First-principles data

| Formula | Symmetry | Case | Theory | Result |
|---|---|---|---|---|
| NiPd5Se8 | F-43m | - | r²SCAN | shear modulus μ 21.3 GPa; modulus of elasticity in tension 59.6 GPa; Poisson's ratio ν 0.40; crystal density 7.14 g cm⁻³; bulk modulus 98.0 GPa; Ranganathan–Ostoja-Starzewski anisotropy index 0.01 |
| NiLiAsO₄ | Imma | (001)-oriented surface | r²SCAN+U | surface IP 7.49 eV |